* Sr2AgIn3Sn4 [P-4m2]: r2SCAN meta-GGA hull distance 99 meV atom⁻¹, E_coh per atom 2.98 eV atom⁻¹, density of states at the Fermi level 0.28 per eV per atom, bare electronic specific heat coefficient γ 6.6 mJ/(mol K²), D_calc 6.21 g/cm^3, formation energy per atom including spin-orbit coupling -0.310 eV atom⁻¹
* Li4U3TiS8 [No. 166]: r2SCAN meta-GGA hull distance 51 meV atom⁻¹, E_coh per atom 4.88 eV atom⁻¹, density of states at the Fermi level 0.41 per eV per atom, bare electronic specific heat coefficient γ 15.4 mJ/(mol K²), D_calc 5.42 g/cm^3, formation energy per atom including spin-orbit coupling -1.688 eV atom⁻¹
* Mg3In2Sn6 [No. 2]: r2SCAN meta-GGA hull distance 153 meV atom⁻¹, E_coh per atom 2.63 eV atom⁻¹, density of states at the Fermi level 0.43 per eV per atom, bare electronic specific heat coefficient γ 11.1 mJ/(mol K²), D_calc 6.00 g/cm^3, formation energy per atom including spin-orbit coupling 0.049 eV atom⁻¹
* MgRhTeO6 [No. 163]: r2SCAN meta-GGA hull distance 57 meV atom⁻¹, E_coh per atom 4.39 eV atom⁻¹, density of states at the Fermi level 0.34 per eV per atom, bare electronic specific heat coefficient γ 7.11 mJ/(mol K²), D_calc 5.80 g/cm^3, formation energy per atom including spin-orbit coupling -1.439 eV atom⁻¹
* Ba3AsP2 [P-62m]: a learned potential, harmonic, at constant volume, without any electrons' part, on a structure that the potential relaxed and DFT didn't lattice specific heat Cv at 298 K (harmonic phonons, ML potential) 142.8 J/(mol K)
* Sr8CuGa2 [No. 12]: r2SCAN meta-GGA hull distance 63 meV atom⁻¹, E_coh per atom 2.31 eV atom⁻¹, density of states at the Fermi level 0.57 per eV per atom, bare electronic specific heat coefficient γ 14.9 mJ/(mol K²), D_calc 3.58 g/cm^3
* Zr3VC3N [No. 160]: PBEsol+DMFT Sommerfeld coefficient γ 4.120 mJ/(mol K²)
* La2GeSi3 [Pmm2]: r2SCAN meta-GGA hull distance 51 meV atom⁻¹, E_coh per atom 4.96 eV atom⁻¹, density of states at the Fermi level 0.60 per eV per atom, bare electronic specific heat coefficient γ 8.46 mJ/(mol K²), D_calc 5.38 g/cm^3